Calculated properties

Ag5PtCl12 (P-1) by r2SCAN+rVV10 → unit cell volume (Z = 1) 409.9 Å³, volume per atom 22.77 Å³
HfPdSi (Pnma) by GGA-PBEsol → unit cell volume (12 atoms) 188.8 Å³
RbTaSBr4 (C2, no. 5) by r2SCAN+D3(BJ) → unit cell volume (Z = 2) 433.4 Å³
Ba2TcH6 (Fm-3m, no. 225) by r²SCAN → unit cell volume 533.9 Å³, number of atoms in the cell 36
HgZnTe2 (R3m) by rev-vdW-DF2 → unit cell volume (hexagonal axes) 797.8 Å³, number of atoms in the cell 24, volume per atom 33.24 Å³
thallium(III) chloride (R-3c, no. 167) by r2SCAN+rVV10 → unit cell volume (hexagonal axes) 616.6 Å³, number of atoms in the cell 24, volume per atom 25.69 Å³
MgV3O4F4 (Pm, no. 6) by r2SCAN+U → unit cell volume (12 atoms) 139.7 Å³, volume per atom 11.64 Å³
C3H3Br2Cu2N3 (P63mc) by r2SCAN+rVV10 → unit cell volume (78 atoms) 1082 Å³
TlYTeSe (R3m, no. 160) by r2SCAN+rVV10 → unit cell volume (hexagonal axes) 376.3 Å³, number of formula units Z 3
Bi2FeAlO6 (R3, no. 146) by r²SCAN (remark: not the ground state) → unit cell volume (hexagonal axes) 355.1 Å³, number of formula units Z 3
InGa2AlAs2P2 (P2, no. 3) by PBEsol+D3(BJ) → unit cell volume 176.2 Å³, number of formula units Z 1
Co6BSn2 (Fm-3m, no. 225) by GGA-PBEsol → unit cell volume (Z = 4) 412.3 Å³
Ca10(PO4)6S (P-3, no. 147) by r²SCAN → unit cell volume (41 atoms) 527.7 Å³
tungsten monoboride (Fm-3m, no. 225) by r²SCAN → unit cell volume 88.24 Å³, number of formula units Z 4
tetragonal barium peroxide (I4/mmm, no. 139) by r²SCAN → unit cell volume 99.54 Å³, number of atoms in the cell 6
K2NiF4-type potassium tetrafluorocobaltate(II) by PET-OMat-S (machine-learned potential) → unit cell volume (14 atoms) 225.5 Å³
Cs2Sn2PSb (P3m1, no. 156) by MACE-MPA-0 (machine-learned potential) → unit cell volume 226.2 Å³, number of formula units Z 1
Ga5AlN5P (P3m1, no. 156) by GGA-PBEsol → unit cell volume (Z = 1) 149.2 Å³
Pb2VO4 (I4/mmm, no. 139) by r2SCAN+rVV10 → unit cell volume (14 atoms) 187.2 Å³
LaLuCo2Si2 (Imma, no. 74) by MACE-MPA-0 (machine-learned potential) (remark: doubtful: it relaxed to a cell whose proportions differ from the given one's by over 8%) → unit cell volume 435.6 Å³, number of formula units Z 4
wurtzite AlN (P63mc) by MEAM (force field) → unit cell volume (Z = 2) 41.76 Å³
In3Al4Sb7 (R3m, no. 160) by PET-OMAD-S (machine-learned potential) → unit cell volume (hexagonal axes, 42 atoms) 1317 Å³
Pt4Na7Sb (R3, no. 146) by GGA-PBEsol (remark: doubtful) → unit cell volume (hexagonal axes) 924.6 Å³, number of atoms in the cell 36
beryllium silicate (R-3, no. 148) by r²SCAN → unit cell volume (hexagonal axes, 126 atoms) 1109 Å³
Li2BiPF12 (P-1, no. 2) by GGA-PBE → unit cell volume (Z = 1) 214.3 Å³
LuTcMnAl (F-43m, no. 216) by GGA-PBE → unit cell volume (16 atoms) 265.3 Å³
Zn4Mg2Se4TeS (Cm, no. 8) by r²SCAN → unit cell volume 584.0 Å³, number of formula units Z 2
In2GaP3 (I-4m2, no. 119) by GGA-PBE → unit cell volume 294.6 Å³, number of formula units Z 2
rhombohedral bismuth ferrite (R3c, no. 161) by PET-OMat-S+D3(BJ) (machine-learned potential) → unit cell volume (hexagonal axes) 377.4 Å³, number of atoms in the cell 30, volume per atom 12.58 Å³
Mg5SSe4 (Imm2, no. 44) by r²SCAN → unit cell volume 508.3 Å³, number of atoms in the cell 20
In4GaP3Sb2 (R3m, no. 160) by PET-MAD-S 1.6 (machine-learned potential) → unit cell volume (hexagonal axes) 843.5 Å³, number of atoms in the cell 30
LiInB2C2 (P-3m1, no. 164) by PET-OMat-S (machine-learned potential) → unit cell volume 60.71 Å³, number of atoms in the cell 6